{"compound": "RbTl₅Cl₆", "space_group": "C2/m, no. 12", "method": "r2SCAN with spin–orbit coupling", "valence-band spin splitting [meV]": 0.00, "VB spin-splitting coefficient α [eV Å]": 0.00, "CB spin splitting [meV]": 0.00, "k-linear conduction-band spin-splitting coefficient [eV Å]": 0.00}
{"compound": "Fr(NH₃)NH₂", "space_group": "Pnma, no. 62", "method": "r2SCAN with spin–orbit coupling", "valence-band spin splitting [meV]": 0.00, "VB spin-splitting coefficient α [eV Å]": 0.00, "CB spin splitting [meV]": 0.00, "k-linear conduction-band spin-splitting coefficient [eV Å]": 0.00}
{"compound": "Pb₃(PO₄)₂", "space_group": "C2/c, no. 15", "method": "r2SCAN with spin–orbit coupling", "valence-band spin splitting [meV]": 0.00, "VB spin-splitting coefficient α [eV Å]": 0.00, "CB spin splitting [meV]": 0.00, "k-linear conduction-band spin-splitting coefficient [eV Å]": 0.00}
{"compound": "KHF", "space_group": "C2/m", "method": "r2SCAN with spin–orbit coupling", "valence-band spin splitting [meV]": 0.00, "VB spin-splitting coefficient α [eV Å]": 0.00, "CB spin splitting [meV]": 0.00, "k-linear conduction-band spin-splitting coefficient [eV Å]": 0.00}